DFT results

Calculations on ScLuAl2O6 in P21/c with DFT-PBEsol yield a cell volume V (20 atoms) of 217.3 Å³ and a volume per atom of 10.87 Å³. With DFT-HSE06, we obtain for Sn6SiGe3 in Imm2, orthorhombic a cell volume of 592.9 Å³ and a number of formula units Z of 2. Calculations on Al5NiTaTi in P2, monoclinic with EAM (force field) (remark: doubtful: it relaxed to a cell whose proportions differ from the given one's by over 8%) yield a unit-cell volume (8 atoms) of 129.0 Å³. With r²SCAN+rVV10, we obtain for LiSrCa4BiS2F10 in I4mm a unit-cell volume of 578.0 Å³ and a number of atoms in the cell of 38. With SevenNet-l3i5 (machine-learned potential), we obtain for Al2PAs in R3m a cell volume (hexagonal axes) of 264.1 Å³, a number of atoms in the cell of 12 and a volume per atom of 22.01 Å³. Calculations on InSc4BP6 in P3m1, trigonal with DFT-PBEsol yield a unit cell volume of 258.8 Å³ and a number of atoms in the cell of 12. With DFT-HSE06, we obtain for CuAuSc2O4 in R-3m a unit cell volume (hexagonal axes, Z = 3) of 319.2 Å³. Calculations on Pb2SSe in P4/mmm, tetragonal with DFT-r2SCAN yield a conventional cell volume of 112.4 Å³ and a number of formula units Z of 1. With PET-OMAD-S+D3(BJ) (machine-learned potential), we obtain for zinc blende gallium monophosphide in F-43m, cubic a cell volume V (8 atoms) of 156.4 Å³. With DFT-PBEsol, we obtain for Zr2HfCu3 in P4/mmm a cell volume of 99.73 Å³ and a number of formula units Z of 1. Calculations on BeMgCsBr5 in P1, triclinic with PET-MAD-S 1.6 (machine-learned potential) yield a conventional cell volume of 266.0 Å³, a number of atoms in the cell of 8 and a volume per atom of 33.25 Å³. With DFT-r2SCAN, we obtain for Pb2CsF5 in I4/mmm, tetragonal a unit cell volume of 309.8 Å³ and a number of formula units Z of 2. Calculations on MoTa4Nb in C2/m, monoclinic with DFT-HSE06 yield a volume of the conventional unit cell (Z = 2) of 211.4 Å³. With DFT-r2SCAN, we obtain for SnCdBeO4 in P-42c, tetragonal a cell volume of 188.8 Å³ and a number of atoms in the cell of 14. With DFT-r2SCAN, we obtain for Pb3TeSeBr2 in P-1, triclinic a unit cell volume (14 atoms) of 513.1 Å³ and a volume per atom of 36.65 Å³. Calculations on GaIn2Ag3Se6 in C2/m, monoclinic with DFT-PBEsol yield a cell volume V of 504.7 Å³ and a number of atoms in the cell of 24.